DFT results

We ran r2SCAN+rVV10 with HSE06 band edges on an iron-on-molybdenum substitution (Fe_Mo) in 3R-MoTe2 in R3m, rhombohedral (at the allowed chemical potentials that minimize its formation energy) and found that its formation energy (EF = Eg/2) is 1.25 eV.
When interstitial N in Ca3N2 in R-3c (in the growth that favours it most) is calculated with r2SCAN with HSE06 band edges, the formation energy (EF = Eg/2) is 1.04 eV.
When Dy on Ba's site in Ba4Nb2TeO12 in R3m (site 3a at 0 0 0, in the growth that favours it most) is calculated with r2SCAN with HSE06 band edges, the formation energy (EF = Eg/2) is 0.93 eV.
When a silver vacancy (V_Ag) in chalcopyrite InAgS2 (at the allowed chemical potentials that minimize its formation energy) is calculated with r2SCAN with HSE06 band edges, the formation energy (EF = Eg/2) is 0.57 eV.
When a lanthanum-on-strontium substitution (La_Sr) in SrGeTeO6 in P312, trigonal (at the allowed chemical potentials that minimize its formation energy) is calculated with r2SCAN with HSE06 band edges (remark: further charges may be stable), the formation energy (EF = Eg/2) is -0.74 eV.
We ran r2SCAN with HSE06 band edges on an interstitial hydrogen atom (H_i) in alpha-NbO2 (at the allowed chemical potentials that minimize its formation energy) (remark: further charges may be stable; The perfect crystal gains by a distortion that a defect or a carrier set off in another calculation, so it is probably unstable at 0 K, and these numbers are for the undistorted form) and found that its formation energy (EF = Eg/2) is 1.30 eV.
We ran r2SCAN with HSE06 band edges on interstitial O in LaV2O6(IO3) in Pbcm (in equilibrium with the phases into which the crystal would decompose) (remark: further charges may be stable) and found that its formation energy (EF = Eg/2) is 1.09 eV.
We ran r2SCAN with HSE06 band edges on a lanthanum-on-strontium substitution (La_Sr) in Al2CaSr5O8F2 in Fmm2, orthorhombic (8d (0.17, 0, 0.34), at the defect's most favourable chemical potentials) (remark: further charges may be stable) and found that its formation energy (EF = Eg/2) is -0.36 eV.
When a boron-on-silicon substitution (B_Si) in pseudocubic Si3P4 in P-43m, cubic (at the allowed chemical potentials that minimize its formation energy) is calculated with r2SCAN with HSE06 band edges (remark: further charges may be stable), the formation energy (EF = Eg/2) is 1.80 eV.
We ran r2SCAN with HSE06 band edges on a native lithium interstitial (Li_i) in Nb2Li8O9 in P-1, triclinic (at the allowed chemical potentials that minimize its formation energy) (remark: further charges may be stable) and found that its formation energy (EF = Eg/2) is -0.43 eV.
When a nitrogen-on-oxygen substitution (N_O) in CeSiO4 in I4_1/amd, tetragonal (at the allowed chemical potentials that minimize its formation energy) is calculated with r2SCAN with HSE06 band edges, the formation energy (EF = Eg/2) is 3.58 eV.
We ran r2SCAN with HSE06 band edges on a nitrogen vacancy (V_N) in CaSr2BN3 in P4/mmm, tetragonal (Wyckoff 1a (0, 0, 0), at the chemical potential limit that most favors the defect) (remark: further charges may be stable) and found that its formation energy (EF = Eg/2) is -0.29 eV.
We ran r2SCAN+rVV10 with HSE06 band edges on a selenium-on-indium antisite (Se_In) in In2Zn3Se6 in R3, rhombohedral (Wyckoff 3a (0, 0, 0.16), at the chemical potential limit that most favors the defect) and found that its formation energy (EF = Eg/2) is 1.73 eV.
We ran r2SCAN with HSE06 band edges on Cl on O's site in Bi2MgO6 in P42/mnm (site 4f at 0.3 0.3 0, in equilibrium with the phases into which the crystal would decompose) (remark: further charges may be stable) and found that its formation energy (EF = Eg/2) is 1.79 eV.
When a sulfur-on-molybdenum antisite (S_Mo) in 2H-MoS2 in P6_3/mmc, hexagonal (at the allowed chemical potentials that minimize its formation energy) is calculated with r2SCAN+rVV10 with HSE06 band edges, the formation energy (EF = Eg/2) is 3.46 eV.
When a lithium-on-strontium substitution (Li_Sr) in Zn2Sr2O2SeS in P3m1, trigonal (1b site at fractional coordinates 1/3, 2/3, 0.49, optimal growth conditions for forming this defect) is calculated with r2SCAN with HSE06 band edges (remark: further charges may be stable), the formation energy (EF = Eg/2) is 1.02 eV.